Computed values

crystal & space group & case & theory & remark & result \\
\hline
Mo2 Se6 W1 & Cm & - & M06-SX & - & theoretical smallest direct gap 1.863 eV \\
NiPt2AgCu4 & Pmm2 & - & DFT (r2SCAN) & - & transverse elastic wave velocity in the polycrystal 2.041 km s⁻¹; θ$_D$ from the mean sound velocity 290.1 K \\
As1 Au1 Ca1 & P4/nmm & - & DFT (r2SCAN) & - & formation energy -0.8 eV atom⁻¹ \\
Hf1 Si7 & Fm-3m & - & r²SCAN+SOC & - & formation energy 0.4 eV atom⁻¹ \\
Ag1 Pt1 Rb1 & Pc & - & DFT (r2SCAN) & - & theoretical bandgap 0.0 eV \\
Ba4 Nb3 O12 V1 & Im-3m & - & r²SCAN+U & - & net magnetization 0.1 μB/atom \\
amorphous indium aluminum tin oxide (In$_{0.6}$Al$_{0.22}$Sn$_{0.18}$O$_{1.59}$) & - & - & r²SCAN with HSE06's shift & a learned potential made the glass & real part of the refractive index at 633 nm 2.037 \\
Ca2 Pb1 Se3 & P-3m1 & - & PET-OMAD-S (machine-learned potential) & - & lowest optical-branch frequency at the BZ center (negative for an imaginary mode) 52.12 cm-1; mean phonon thermal conductivity κ$_{ph}$ at a temperature of 300 K 1.786 W/mK; κ$_L$ perpendicular to c at 300 K 1.925 W/mK; lattice thermal conductivity in the c direction at 300 K 1.508 W/mK; mean phonon thermal conductivity κ$_{ph}$ at 300 K, excluding phonon-isotope scattering 1.805 W/mK \\
Ca1 Nb1 O4 & P-1 & - & r²SCAN + SOC & - & hole-band spin splitting 0.00 meV; linear spin-splitting coefficient for holes 0.00 eV Å; CB spin splitting 0.00 meV; spin-splitting strength α in the conduction band 0.00 eV Å \\
Cs1 K1 S1 Si1 Te2 & P-1 & - & r²SCAN+rVV10 & - & absolute value of eQV_zz/h at the potassium nucleus 0.960 MHz; highest K NQR frequency 0.522 MHz; Si-site V$_{zz}$ -2.31 ×10²¹ V/m²; quadrupole asymmetry parameter for silicon 0.95; S-site V$_{zz}$ -13.2 ×10²¹ V/m²; quadrupole asymmetry parameter for sulfur 0.53 \\
Pt1 Ru3 & Pmma & - & DFT (r2SCAN) & - & volume 14 A^3/atom \\
Nb4 Te8 Zn1 & F-43m & - & r²SCAN+rVV10 & - & E$_{hull}$ 20 meV atom⁻¹; E$_{coh}$ 4.28 eV atom⁻¹; density 6.91 g/cc; energy of formation including the spin-orbit interaction -0.523 eV atom⁻¹ \\
Sc2Rh3In & P-3m1 & - & DFT (r2SCAN) & - & average net Bader charge per Sc atom 1.59 e; average net Bader charge per Rh atom -1.20 e; average net Bader charge per In atom 0.40 e \\
Ba1 Bi1 In2 & P4/mmm & - & r²SCAN+rVV10 & - & Ba-site V$_{zz}$ 3.06 ×10²¹ V/m²; quadrupole asymmetry parameter for barium 0.00; absolute value of eQV_zz/h at the barium nucleus 17.5 MHz; highest Ba NQR frequency 8.74 MHz; In-site V$_{zz}$ -7.00 ×10²¹ V/m²; quadrupole asymmetry parameter for indium 0.54 \\
Be1 Si3 Ta3 V2 & Pnma & Cu in dilute solid solution & DFT (r2SCAN) & - & Cu impurity relaxation volume Ω$_{rel}$ 4.2 Å³ \\
Fe5 Ga3(010) surface & Cmmm & top layer Fe$_3$Ga, then Ga & DFT (r2SCAN) & - & work function 4.4 eV \\